compound & space group & theory & result \\
\hline
MgThNpO6 & P-31c & r2SCAN+U & first-neighbor distance r(Np–O) 2.06 Å; first-neighbor distance r(Mg–O) 2.10 Å; first-neighbor distance r(Th–O) 2.34 Å \\
Mn₄NiPd₅ intermetallic & C2/m, #12 & DFT (r2SCAN) & first-neighbor distance r(Mn–Pd) 2.63 Å; first-neighbor distance r(Mn–Ni) 2.64 Å; first-neighbor distance r(Ni–Pd) 2.69 Å \\
GdCrF₆ (gadolinium chromium fluoride) & R3̄, #148 & r2SCAN+U & first-neighbor distance r(Cr–F) 1.91 Å; first-neighbor distance r(Gd–F) 2.23 Å \\
CoCu₁₄In intermetallic & Amm2, #38 & DFT (r2SCAN) & NN Cu–Cu separation 2.50 Å; first-neighbor distance r(Co–Cu) 2.54 Å; first-neighbor distance r(Cu–In) 2.57 Å \\